Ga5O7(OH) (P63mc) was studied in r²SCAN, where its 4s-projected electron count per Ga site in the occupied bands equals 0.5, its occupied Ga 4s band center relative to the valence band maximum equals -5.75 eV, its 4p-projected electron count per Ga site in the occupied bands equals 0.7, its occupied Ga 4p band center relative to the valence band maximum equals -3.59 eV, its 2p-projected electron count per O site in the occupied bands equals 4.9 and its occupied O 2p band center relative to the valence band maximum equals -2.62 eV. Within r²SCAN+rVV10, Tl3La2AcTe6 (C2/m) is found to have a 6d-projected electron count per Ac site in the occupied bands of 1.9, a 5f-projected electron count per Ac site in the occupied bands of 0.4, an occupied Ac 5f band center relative to the valence band maximum of -3.00 eV, a 5s-projected electron count per Te site in the occupied bands of 1.7, an occupied Te 5s band center relative to the valence band maximum of -10.49 eV and a 5p-projected electron count per Te site in the occupied bands of 4.5.